ZrTa6Sn6 in P6/mmm | DFT (r2SCAN) | bare Drude plasma energy 2.90 eV | minimum unscreened plasma energy over polarizations 2.51 eV | lowest plasmon frequency 17.59 eV | fraction of incident sunlight absorbed by an opaque specimen 45 % | luminous transmittance of a 10 nm thick film 23 % | hyperbolic bandwidth 0.00 eV
LaCuGeN in P4/nmm | DFT (r2SCAN) (remark: metallic, and in good metals electrons carry most of the heat) | bulk/shear modulus ratio 1.88 | longitudinal wave speed cL 5.32 km/s | transverse elastic wave velocity vt 2.97 km/s | average speed of sound 3.30 km/s | Debye characteristic temperature 386 K | minimum lattice thermal conductivity 0.96 W/(m K)